Compound & Symmetry & Functional & Result \\
\hline
K2TiI2Br4 & C2/m & r2SCAN+rVV10 & quadrupole coupling size (Ti) 12.4 MHz; highest NQR line (Ti) 2.65 MHz; field gradient Vzz (I) 29.4 ×10²¹ V/m²; field gradient's asymmetry (I) 0.04; quadrupole coupling size (I) 489 MHz; highest NQR line (I) 147 MHz \\
Ti4NbIn3 & I4/mmm & r²SCAN & quadrupole coupling size (Nb) 14.2 MHz; highest NQR line (Nb) 2.36 MHz \\
(NH3OH)Cl & P21/c & r2SCAN+rVV10 & quadrupole coupling size (Cl) 3.37 MHz; highest NQR line (Cl) 1.93 MHz; field gradient Vzz (O) 25.7 ×10²¹ V/m²; field gradient's asymmetry (O) 0.80; quadrupole coupling size (O) 15.9 MHz; highest NQR line (O) 4.36 MHz \\
Mg3SrZn3 & P63/m & r²SCAN & quadrupole coupling size (Mg) 1.99 MHz; highest NQR line (Mg) 0.594 MHz; field gradient Vzz (Zn) 6.63 ×10²¹ V/m²; field gradient's asymmetry (Zn) 0.46; quadrupole coupling size (Zn) 19.6 MHz; highest NQR line (Zn) 5.65 MHz \\
Bi2CoO6Ti & R3 & r2SCAN+U & quadrupole coupling size (Ti) 15.7 MHz; highest NQR line (Ti) 3.37 MHz \\
Te2ZnZr & Amm2 & r²SCAN & quadrupole coupling size (Zr) 12.4 MHz; highest NQR line (Zr) 3.41 MHz \\
BO3Rb2 & P63/mmc & r²SCAN & quadrupole coupling size (O) 3.49 MHz; highest NQR line (O) 0.961 MHz \\
MgVI6 & R-3m & r2SCAN+U+rVV10 & quadrupole coupling size (V) 9.52 MHz; highest NQR line (V) 2.04 MHz; field gradient Vzz (I) 36.0 ×10²¹ V/m²; field gradient's asymmetry (I) 0.50; quadrupole coupling size (I) 599 MHz; highest NQR line (I) 172 MHz \\
AsMnNa & P4/nmm & r²SCAN & quadrupole coupling size (Mn) 14.5 MHz; highest NQR line (Mn) 4.36 MHz; field gradient Vzz (As) -1.41 ×10²¹ V/m²; field gradient's asymmetry (As) 0.00; quadrupole coupling size (As) 10.6 MHz; highest NQR line (As) 5.31 MHz \\
GaHf2Sb3 & P-4m2 & r²SCAN & quadrupole coupling size (Ga) 45.4 MHz; highest NQR line (Ga) 22.7 MHz \\
NiS5V2 & Cmcm & r2SCAN+rVV10 & quadrupole coupling size (V) 3.38 MHz; highest NQR line (V) 0.722 MHz \\
Ca2GeNi3 & R-3m & r²SCAN & quadrupole coupling size (Ni) 8.52 MHz; highest NQR line (Ni) 4.56 MHz; field gradient Vzz (Ge) 1.80 ×10²¹ V/m²; field gradient's asymmetry (Ge) 0.00; quadrupole coupling size (Ge) 8.51 MHz; highest NQR line (Ge) 1.42 MHz \\
Cr2In2MnS6 & C2/m & r²SCAN & quadrupole coupling size (In) 57.9 MHz; highest NQR line (In) 9.54 MHz; field gradient Vzz (Cr) 0.45 ×10²¹ V/m²; field gradient's asymmetry (Cr) 0.36; quadrupole coupling size (Cr) 1.64 MHz; highest NQR line (Cr) 0.838 MHz \\
BaCaO6SrW & Cm & r²SCAN & quadrupole coupling size (Sr) 23.0 MHz; highest NQR line (Sr) 3.80 MHz; field gradient Vzz (Ca) -0.77 ×10²¹ V/m²; field gradient's asymmetry (Ca) 0.49; quadrupole coupling size (Ca) 0.759 MHz; highest NQR line (Ca) 0.159 MHz \\
GaNaO8Si3 & P-1 & r²SCAN & quadrupole coupling size (Ga) 12.2 MHz; highest NQR line (Ga) 6.95 MHz \\
La4GeAsI2 & P2/m & r2SCAN+rVV10 & quadrupole coupling size (As) 23.3 MHz; highest NQR line (As) 11.7 MHz \\
MnP3Pt7Sr2 & I-4m2 & r²SCAN & quadrupole coupling size (Mn) 0.466 MHz; highest NQR line (Mn) 0.140 MHz \\
Cs2F7Hg2Rb & I4/mmm & r²SCAN & quadrupole coupling size (Rb) 2.49 MHz; highest NQR line (Rb) 1.25 MHz \\
C3Hf2Zr2 & C2/m & r²SCAN & quadrupole coupling size (Zr) 33.0 MHz; highest NQR line (Zr) 9.90 MHz \\
InIrO6Sr2 & P21/c & r²SCAN & quadrupole coupling size (In) 116 MHz; highest NQR line (In) 19.3 MHz \\
CsF6FeSr & Imma & r2SCAN+U & quadrupole coupling size (Sr) 68.1 MHz; highest NQR line (Sr) 10.7 MHz; field gradient Vzz (Fe) 6.75 ×10²¹ V/m²; field gradient's asymmetry (Fe) 0.03 \\
KCr(SO4)2 & P-3 & r2SCAN+U & quadrupole coupling size (Cr) 3.41 MHz; highest NQR line (Cr) 1.70 MHz; field gradient Vzz (S) -3.34 ×10²¹ V/m²; field gradient's asymmetry (S) 0.00; quadrupole coupling size (S) 5.61 MHz; highest NQR line (S) 2.80 MHz \\
BaCsTe4V & P21/m & r2SCAN+rVV10 & quadrupole coupling size (Ba) 35.2 MHz; highest NQR line (Ba) 18.2 MHz; field gradient Vzz (V) -1.57 ×10²¹ V/m²; field gradient's asymmetry (V) 0.11; quadrupole coupling size (V) 1.98 MHz; highest NQR line (V) 0.424 MHz \\
CaCuP2 & Cmcm & r²SCAN & quadrupole coupling size (Cu) 11.8 MHz; highest NQR line (Cu) 6.70 MHz \\